Calculated properties

1. In3NiSr (I4mm): DFT-r2SCAN DOS at the Fermi level 0.51 per eV per atom
2. CaYPd5Ge2 (P4/mmm): DFT-r2SCAN DOS at the Fermi level 0.51 per eV per atom
3. La6TeSe2S3 (C2/m): r2SCAN+rVV10 DOS at the Fermi level 0.44 per eV per atom
4. Mg2Rh (Pnma): DFT-r2SCAN DOS at the Fermi level 0.39 per eV per atom
5. Cu2Se (dicopper selenide) (P42_12): DFT-r2SCAN DOS at the Fermi level 0.015 per eV per atom
6. ZrVCo2 (Pnma): DFT-r2SCAN DOS at the Fermi level 0.70 per eV per atom
7. Ag3Br2Cl6Tl (C2/m): r2SCAN+rVV10 DOS at the Fermi level 0.15 per eV per atom
8. AlCo9La2 (Cmmm): DFT-r2SCAN DOS at the Fermi level 0.78 per eV per atom
9. FeMn3Nb2 (C2): DFT-r2SCAN DOS at the Fermi level 0.85 per eV per atom
10. Sc4Mo2Ge3C3 (C2/c): DFT-r2SCAN DOS at the Fermi level 0.25 per eV per atom
11. NbS2 (niobium(IV) sulfide) (P1): r2SCAN+rVV10 DOS at the Fermi level 0.49 per eV per atom
12. Ir2MnW (I4/mmm): DFT-r2SCAN DOS at the Fermi level 0.64 per eV per atom
13. Al2CaPdPt (P4/nmm): DFT-r2SCAN DOS at the Fermi level 0.45 per eV per atom
14. Pd2Si2Sr (P4/nmm): DFT-r2SCAN DOS at the Fermi level 0.44 per eV per atom
15. GaInRh2Sc4 (R-3m): DFT-r2SCAN DOS at the Fermi level 0.53 per eV per atom
16. Am2MnO7Sb (Imma): r2SCAN+U DOS at the Fermi level 0.39 per eV per atom
17. Ba2GaPd3Sn4 (P-4m2): DFT-r2SCAN DOS at the Fermi level 0.43 per eV per atom
18. Fe2N (P-1): DFT-r2SCAN DOS at the Fermi level 0.47 per eV per atom
19. MnNbTaW (F-43m): DFT-r2SCAN DOS at the Fermi level 0.42 per eV per atom
20. Mn (I-43m): DFT-r2SCAN DOS at the Fermi level 0.92 per eV per atom
21. Er3InN (Pm-3m): DFT-r2SCAN DOS at the Fermi level 0.36 per eV per atom
22. Bi5InLa8 (I-4): r2SCAN+rVV10 DOS at the Fermi level 0.79 per eV per atom
23. Al6HfSc2 (P6/mmm): DFT-r2SCAN DOS at the Fermi level 0.30 per eV per atom
24. Hf2Pd2Ga3 (C2/m): DFT-r2SCAN DOS at the Fermi level 0.33 per eV per atom